Compound  Symmetry  Case  Theory  Remark  Result
Nb2W3Co4  P-3m1  -  AM05  -  electronic density of states near the Fermi level (within about 0.2 eV) 1.258 states/eV per atom; spin polarisation in the vicinity of the Fermi level -26.13 %; max. atomic spin moment m_s 1.480 μ_B
TiAuNiGa  F-43m  on the lattice of TiPdNiGa  DFT-r2SCAN  -  electronic density of states near the Fermi level (within about 0.2 eV) 0.543 states/eV per atom; ⟨v_F⟩ 4.311 10⁵ m/s; max. atomic spin moment m_s 0.000 μ_B
B2 TiCo  Pm-3m  +4.5% shear strain between [001] and [110]  r2SCAN+SOC  -  electronic density of states near the Fermi level (within about 0.2 eV) 0.612 states/eV per atom; max. atomic spin moment m_s 1.358 μ_B; max. abs. orbital moment on a single atom 0.039 μ_B
Ti2Ta  -  slab model of the (10-11) surface, about 9 Å thick, with Hf for the outermost Ti  WC  -  electronic density of states near the Fermi level (within about 0.2 eV) 1.493 states/eV per atom
ZrTiSe4  P2/m, No. 10  -3% biaxial strain in the (100) plane  HSE06+D3(BJ)  -  electronic density of states near the Fermi level (within about 0.2 eV) 0.115 states/eV per atom; strain energy E_s 19.44 meV per atom; direction-averaged in-plane stress σ_ip (positive for tension) -4.710 GPa
Dy2Pd3ZnSi4  P-4m2, No. 115  -  DFT-PBEsol  -  electronic density of states near the Fermi level (within about 0.2 eV) 1.775 states/eV per atom; spin polarisation in the vicinity of the Fermi level -81.26 %; max. atomic spin moment m_s 4.707 μ_B
Co5NiAl6(100) slab  P2/m, No. 10  12.0 Å film  r2SCAN+rVV10  -  electronic density of states near the Fermi level (within about 0.2 eV) 0.473 states/eV per atom
Ta2WMo  P4mm  -  DFT-r2SCAN  -  electronic density of states near the Fermi level (within about 0.2 eV) 0.589 states/eV per atom; ⟨v_F⟩ 7.210 10⁵ m/s; ħω_p (directional average) 7.344 eV; free-carrier plasma energy in the ab plane 7.537 eV; ħω_p,c 6.942 eV; direction-averaged ρλ 7.452 10⁻¹⁶ Ω m²
zirconium(IV) selenide  P6_3/mmc, No. 194  -  rev-vdW-DF2  -  electronic density of states near the Fermi level (within about 0.2 eV) 0.291 states/eV per atom; relative energy E_rel (reference: R-3m structure) 142.5 meV per atom
CrIrAl2  Fm-3m  -  DFT-PBEsol  -  electronic density of states near the Fermi level (within about 0.2 eV) 0.587 states/eV per atom; ⟨v_F⟩ 2.556 10⁵ m/s; spin polarisation in the vicinity of the Fermi level -76.94 %; arithmetic mean of the Voigt and Reuss shear moduli 90.83 GPa; E_VRH 234.7 GPa; elastic constant C11 263.7 GPa
TiNb2Ga4(101) slab  I4/mmm, No. 139  12.6 Å film  mBEEF  -  electronic density of states near the Fermi level (within about 0.2 eV) 0.506 states/eV per atom
SrPtZn  P4/nmm  -  DFT (LDA)  -  electronic density of states near the Fermi level (within about 0.2 eV) 0.347 states/eV per atom
BaMgPt2In  I-4m2  on the lattice of BaMgPt2Al  DFT-HSE06  -  electronic density of states near the Fermi level (within about 0.2 eV) 0.380 states/eV per atom
Cu2Al3  P-3m1, No. 164  -  DFT-r2SCAN  -  electronic density of states near the Fermi level (within about 0.2 eV) 0.216 states/eV per atom
Nb8Pd  Fmmm, No. 69  -  r2SCAN+SOC  -  electronic density of states near the Fermi level (within about 0.2 eV) 0.922 states/eV per atom
InPb  P4/mmm, No. 123  on the lattice of InSn  HISS  -  electronic density of states near the Fermi level (within about 0.2 eV) 0.410 states/eV per atom; ⟨v_F⟩ 13.01 10⁵ m/s
Ni4Zn3Al  I4/mmm, No. 139  -  DFT-PBEsol  -  electronic density of states near the Fermi level (within about 0.2 eV) 0.357 states/eV per atom
MoZnAl2  I4/mmm, No. 139  -  AM05+SOC  -  electronic density of states near the Fermi level (within about 0.2 eV) 0.096 states/eV per atom
TiAu4  I4/m, No. 87  +2.4% biaxial strain in the (110) plane  DFT (LDA)  doubtful: the average over energy may be far from the value at the Fermi level itself, and can even change the other way  electronic density of states near the Fermi level (within about 0.2 eV) 0.716 states/eV per atom
CuAl8  I4/mmm  +1% biaxial strain in the (001) plane  DFT-r2SCAN  -  electronic density of states near the Fermi level (within about 0.2 eV) 0.310 states/eV per atom; strain energy E_s 2.128 meV per atom; direction-averaged in-plane stress σ_ip (positive for tension) 2.141 GPa
Pd8AuZn2(100) slab  C2/m, No. 12  13.1 Å film  mBEEF  -  electronic density of states near the Fermi level (within about 0.2 eV) 0.810 states/eV per atom
GeMoTe3  R-3, No. 148  -  r2SCAN+rVV10  -  electronic density of states near the Fermi level (within about 0.2 eV) 0.160 states/eV per atom; spin polarisation in the vicinity of the Fermi level -4.56 %; max. atomic spin moment m_s 2.527 μ_B
Sn2PbSi  I-42d, No. 122  +2% uniaxial strain along [110], other dimensions held  DFT-HSE06  -  electronic density of states near the Fermi level (within about 0.2 eV) 0.025 states/eV per atom; strain energy E_s 3.497 meV per atom; axial stress under uniaxial loading (tensile positive) 1.688 GPa
Pd5AuAl6  P2/m  (001) surface, 19.5 Å film  HSEsol  -  electronic density of states near the Fermi level (within about 0.2 eV) 0.263 states/eV per atom